Simulation summary

[DFT (r2SCAN)] Zr4CN in I41md, (100) slab: surface energy = 2.14 J/m2
[DFT (PBEsol)] BiScO4 in P2/c, (110) slab: surface energy = 1.16 J/m2
[DFT (r2SCAN)] SrHgGe in P63mc, (0001) surface: surface energy = 1.03 J/m2
[DFT (r2SCAN)] ScBeCF in P63mc, (10-10) slab: surface energy = 1.23 J/m2
[DFT (r2SCAN)] Co7Zn in P-6m2, (30-31) slab: surface energy = 2.26 J/m2
[r2SCAN+rVV10] Pb4CrSn11Te16 in I4/mmm, (310) slab: surface energy = 0.37 J/m2
[DFT (r2SCAN)] Cu2CdGeTe4 in I-42m, (110) surface (remark: may be polar): surface energy = 0.40 J/m2
[DFT (r2SCAN)] Sr3Tc4O12 in Im-3m, (210) surface: surface energy = 1.40 J/m2
[DFT (r2SCAN)] Ti3NbO6 in R3, (2-1-13) slab: surface energy = 1.48 J/m2
[DFT (r2SCAN)] Sr16ZrGe15O48 in Fm-3m, (111) slab: surface energy = 1.67 J/m2
[DFT (r2SCAN)] K3Na3LiAl3Ge2O12 in P1, (01-1) slab (remark: perhaps lowered by a distortion): surface energy = 0.87 J/m2
[r2SCAN+rVV10] In3SbSe6 in P-1, (001) surface: surface energy = 0.17 J/m2